[r2SCAN+rVV10] La8PTe4S3 [R-3m]: wavelength of the dip in R(λ) = 590 nm, minimum reflectance of the dip = 12 %
[r2SCAN] tetragonal ScAu₂Al₂ [P4/nmm, No. 129]: wavelength of the dip in R(λ) = 510 nm, minimum reflectance of the dip = 48 %
[r2SCAN] monoclinic La₆CoIrSn₂ [C2/m, No. 12]: wavelength of the dip in R(λ) = 660 nm, minimum reflectance of the dip = 47 %
[r2SCAN] Hf3Ti3CoAs2 [P-62m]: wavelength of the dip in R(λ) = 440 nm, minimum reflectance of the dip = 43 %
[r2SCAN] tetragonal YCo₄Al₈ [I4/mmm, No. 139]: wavelength of the dip in R(λ) = 530 nm, minimum reflectance of the dip = 45 %
[r2SCAN] monoclinic Ti₃C₂ [C2/m, No. 12]: wavelength of the dip in R(λ) = 410 nm, minimum reflectance of the dip = 39 %
[r2SCAN] tetragonal Y₂AuO₂ [I4/mmm, No. 139]: wavelength of the dip in R(λ) = 540 nm, minimum reflectance of the dip = 9 %
[r2SCAN] tetragonal Ba₂Pt₄AgZn₃ [P4̄m2, No. 115]: wavelength of the dip in R(λ) = 480 nm, minimum reflectance of the dip = 42 %